At the strained cells' levels (r²SCAN, without spin-orbit coupling) level, Pb2TeSe in R-3m, no. 166 (temperature: 900, bands: hse06, carriers: electrons, doping: 19) shows an electrons' deformation potential of 2.4 eV.
According to strained cells' levels (r²SCAN, without spin-orbit coupling), Ga4Sb3As in P-43m, no. 215 (temperature: 900, bands: hse06, carriers: electrons, doping: 19) has an electrons' deformation potential of 7.1 eV.
At the strained cells' levels (r²SCAN, without spin-orbit coupling) level, MoTeSe in P-3m1, no. 164 shows an electrons' deformation potential of 1.8 eV.
At the strained cells' levels (r²SCAN, without spin-orbit coupling) level, Zn2Al2S5 in C2, no. 5 (temperature: 300, bands: hse06, carriers: electrons, doping: 19) shows an electrons' deformation potential of 3.0 eV.